First-principles data

TiNb₃O₆ (112̄0) [R3̄] covered by YB₂ (101̄1) [P6/mmm] by r²SCAN+rVV10 → shortest distance across 1.48 Å, interface dipole -1.32 eV
Bi₄Te₃ (101̄1) [R3̄m] covered by Pd (100) [Fm3̄m] by r²SCAN+rVV10 → shortest distance across 2.53 Å, interface dipole 0.59 eV
Fm-3m Cu(100) on I-42m Cu2HgGeS4(001) by r²SCAN+rVV10 → shortest distance across 2.39 Å, interface dipole 0.303 eV
CdF₂ (110) [Fm3̄m] covered by Nb₃Te₄ (101̄0) [P6₃/m] by r²SCAN+rVV10 → shortest distance across 2.11 Å, interface dipole -0.16 eV
Cmcm TiSi2(010) on I-42d ZnSiAs2(100) by r²SCAN+rVV10 → shortest distance across 2.38 Å, interface dipole -0.504 eV
Au₂O₃ (010) [Fdd2] covered by Ag (111) [Fm3̄m] by r²SCAN+rVV10 → shortest distance across 2.24 Å, interface dipole -2.04 eV
B₆As (011̄2) [R3̄m] covered by Ru₄Si₃ (001) [Pnma] by r²SCAN+rVV10 → shortest distance across 1.95 Å, interface dipole 0.02 eV
CaTiO₃ (001) [Pnma] covered by TiW (110) [Fd3̄m] [bcc (110)] by r²SCAN+rVV10 → shortest distance across 1.97 Å, interface dipole 1.05 eV
CaTiO₃ (100) [Pnma] covered by LiGa (110) [Fd3̄m] by r²SCAN+rVV10 → shortest distance across 1.80 Å, interface dipole 0.16 eV
MgO (100) [Fm3̄m] covered by MoN (101̄0) [P6₃mc] by r²SCAN+rVV10 → shortest distance across 1.98 Å, interface dipole 2.51 eV
ScAs (100) [Fm3̄m] covered by TaN (112̄0) [P6̄2m] by r²SCAN+rVV10 → shortest distance across 1.93 Å
CuAlO₂ (011̄2) [R3̄m] covered by HfN (100) [Fm3̄m] by r²SCAN+rVV10 → shortest distance across 2.10 Å, interface dipole -1.11 eV